Task: estimate the r2SCAN meta-GGA result for the (110) surface plane of Y12Fe2Ru3Pb (Immm, orthorhombic).
Answer: E_surf 1.17 J m-2

Q: What does HSE06 hybrid DFT give for N(i) in wurtsalt ZnZrN2 (P3m1, trigonal) (remark: further charges may be stable)?
A: The (2+/3+) CTL above the VBM is 0.54 eV, the (2+/3+) CTL below the CBM is 2.67 eV, the (+/2+) CTL above the VBM is 0.79 eV, the (+/2+) CTL below the CBM is 2.41 eV, the (-/+) CTL above the VBM is 1.01 eV and the (-/+) CTL below the CBM is 2.19 eV.

Q: What does r²SCAN+rVV10 give for Na3ErCl6 (P21/c, monoclinic)?
A: The CBM effective mass is 6.30 m_e.

Task: estimate the BEEF-vdW result for the (100) surface plane of TaMnPt2 (I4/mmm, tetragonal) (7.7 Å thick film).
Answer: workfunction 4.74 eV